First-principles data

1. RuIr2Ga3 in Cmmm: r2SCAN meta-GGA stiffness coefficient c44 94.8 GPa, stiffness coefficient c55 95.7 GPa, stiffness coefficient c66 114 GPa